Simulation summary

RbKGeSe2S (space group C2/m)
functional: r2SCAN+rVV10
hole mass along the b-axis: 1.2 m_0
mh at 12° to the (001) plane normal: 1.9 m_0
mh at 12° to [100]: 16 m_0

Ca3Se2S (space group Immm)
functional: r2SCAN+rVV10
hole effective mass along the a axis: 0.50 m_0
mh* along c: 0.84 m_0
hole mass along the b-axis: 0.98 m_0

La3InSe6 (space group Cmc21)
functional: r2SCAN+rVV10
hole effective mass along the a axis: 0.39 m_0
mh* along c: 2.0 m_0
hole mass along the b-axis: 34 m_0

BiZn2ScO6 (space group R3)
functional: DFT-r2SCAN
effective mass of holes in the a–b plane: 3.9 m_0
mh* along c: 5.5 m_0

FrRbNaSb (space group P-3m1)
functional: r2SCAN+rVV10
effective mass of holes in the a–b plane: 3.1 m_0
mh* along c: 3.5 m_0

TeS7Cl2 (space group Pnma)
functional: r2SCAN+rVV10
hole effective mass along the a axis: 1.4 m_0
mh* along c: 3.3 m_0
hole mass along the b-axis: 4.1 m_0

C2H15MgNO11S (space group P-1)
functional: r2SCAN+rVV10
effective mass of holes at 5° to the ac-plane normal: 27 m_0

CaYCuS3 (space group P21/m)
functional: DFT-r2SCAN
hole mass along the b-axis: 0.46 m_0
mh* at 8° from [101]: 23 m_0
mh* at 5° from [10−1]: 50 m_0

Tl5NpS5 (space group P-1)
functional: r2SCAN+rVV10
hole mass 12° off the bc-plane normal: 0.72 m_0
mh* at 10° from [011]: 2.5 m_0
mh* at 11° from [01−1]: 3.3 m_0

BaCo2Si2O7 (space group C2/c)
functional: r2SCAN+U
mh* at 6° from [10−1]: 5.8 m_0
mh* at 29° from [101]: 11 m_0

PuSnBr5 (space group P21/m)
functional: r2SCAN+rVV10
hole effective mass along the a axis: 10 m_0
hole mass along the b-axis: 31 m_0

Cs2NaBrF6 (space group I4/mmm)
functional: DFT-r2SCAN
effective mass of holes in the a–b plane: 3.3 m_0
mh* along c: 5.3 m_0

RbKMnCl4 (space group P21/m)
functional: r2SCAN+U+rVV10
hole mass along the b-axis: 0.75 m_0

C13H14N4O3S (space group P-1)
functional: r2SCAN+rVV10
mh* at 19° from [110]: 14 m_0
mh* at 14° from [101]: 17 m_0

Ag2SnTeS2 (space group Cmc21)
functional: r2SCAN+rVV10
mh* along c: 0.49 m_0
hole mass along the b-axis: 0.69 m_0
hole effective mass along the a axis: 2.0 m_0

C6H8NO3P (space group P21)
functional: r2SCAN+rVV10
hole effective mass along the a axis: 1.6 m_0
hole mass along the b-axis: 8.3 m_0
hole effective mass mh* normal to the (001) plane: 38 m_0